DFT results

When tetragonal BaAgBi$_{2}$ (P4/nmm, #129) is calculated with r2SCAN+rVV10, the DOS at the Fermi level is 0.60 per eV per atom.
When tetragonal Y$_{4}$Ag$_{3}$Al (P4/mmm, #123) is calculated with r²SCAN, the DOS at the Fermi level is 0.65 per eV per atom.
When Au2RuCl6 (C2/c) is calculated with r2SCAN+rVV10, the DOS at the Fermi level is 0.30 per eV per atom.
When tetragonal Zr$_{5}$CuZn$_{4}$ (P4/mmm, #123) is calculated with r²SCAN, the DOS at the Fermi level is 0.67 per eV per atom.
When Sr5Sn2 (C2/c) is calculated with r²SCAN, the DOS at the Fermi level is 0.30 per eV per atom.
When orthorhombic AuSb$_{2}$P (Pmm2, #25) is calculated with r²SCAN, the DOS at the Fermi level is 0.29 per eV per atom.
We ran r2SCAN+rVV10 on hexagonal BaNi (P6$_{3}$/mmc, #194) and found that its DOS at the Fermi level is 0.67 per eV per atom.
When tetragonal In$_{2}$AlSe$_{4}$ (I-42m, #121) is calculated with r2SCAN+rVV10, the DOS at the Fermi level is 0.34 per eV per atom.
When Fe13O14 (R-3) is calculated with r2SCAN+U, the DOS at the Fermi level is 0.46 per eV per atom.
We ran r²SCAN on Sc4MnAl3 (Pmmm) and found that its DOS at the Fermi level is 0.58 per eV per atom.
When hexagonal BiInO$_{2}$ (P6$_{3}$/mmc, #194) is calculated with r²SCAN, the DOS at the Fermi level is 0.13 per eV per atom.
We ran r²SCAN on tetragonal ordered ScAs$_{0.2}$P$_{0.8}$ (I4/m, #87) and found that its DOS at the Fermi level is 0.10 per eV per atom.
When monoclinic Sc$_{2}$Fe$_{2}$B$_{2}$C (C2/m, #12) is calculated with r²SCAN, the DOS at the Fermi level is 0.40 per eV per atom.
When Hf3ZrAu2 (P4mm) is calculated with r²SCAN, the DOS at the Fermi level is 0.33 per eV per atom.
We ran r²SCAN on orthorhombic Y$_{8}$MgNi$_{2}$Al (Imm2, #44) and found that its DOS at the Fermi level is 0.91 per eV per atom.
We ran r²SCAN on ScRh3Ge2 (P63/mmc) and found that its DOS at the Fermi level is 0.32 per eV per atom.
When ZrRhZn2 (Pmmn) is calculated with r²SCAN, the DOS at the Fermi level is 0.40 per eV per atom.
When m = 7 monophosphate tungsten bronze W$_{7}$O$_{17}$(PO$_{4}$)$_{2}$ is calculated with r2SCAN+U, the DOS at the Fermi level is 0.061 per eV per atom.
We ran r²SCAN on orthorhombic Y$_{2}$Fe$_{4}$RhB$_{4}$ (Fmmm, #69) and found that its DOS at the Fermi level is 0.38 per eV per atom.
We ran r²SCAN on orthorhombic Zr$_{4}$V$_{4}$Ni$_{3}$Ru (Amm2, #38) and found that its DOS at the Fermi level is 0.78 per eV per atom.
When Mo3PdN (Pm-3m) is calculated with r²SCAN, the DOS at the Fermi level is 0.72 per eV per atom.
When orthorhombic FeCo (Cmmm, #65) is calculated with r²SCAN, the DOS at the Fermi level is 0.48 per eV per atom.
We ran r²SCAN on orthorhombic La$_{2}$Mg$_{4}$CoPd (Amm2, #38) and found that its DOS at the Fermi level is 0.51 per eV per atom.
When hexagonal Zr$_{4}$CuInC$_{2}$ (P-6m2, #187) is calculated with r²SCAN, the DOS at the Fermi level is 0.60 per eV per atom.
We ran r²SCAN on cubic BaCaMgIn (F-43m, #216) and found that its DOS at the Fermi level is 0.72 per eV per atom.
When trigonal AgCrIO$_{6}$ (P-31c, #163) is calculated with r²SCAN, the DOS at the Fermi level is 0.25 per eV per atom.
When monoclinic Ba$_{3}$EuIr$_{2}$O$_{9}$ (C2/c, #15) is calculated with r²SCAN, the DOS at the Fermi level is 0.26 per eV per atom.
We ran r²SCAN on monoclinic CaMgCuGa (C2/m, #12) and found that its DOS at the Fermi level is 0.35 per eV per atom.
We ran r²SCAN on ScV6Ga6 (Immm) and found that its DOS at the Fermi level is 0.56 per eV per atom.
We ran r²SCAN on tetragonal Ca$_{5}$Zn$_{2}$Sb (I4/mcm, #140) and found that its DOS at the Fermi level is 0.66 per eV per atom.
We ran r²SCAN on rhombohedral Ti$_{3}$Pd$_{2}$In$_{2}$ (R-3m, #166) and found that its DOS at the Fermi level is 0.41 per eV per atom.
We ran r²SCAN on CaY3Mn4Si4 (P4mm) and found that its DOS at the Fermi level is 0.52 per eV per atom.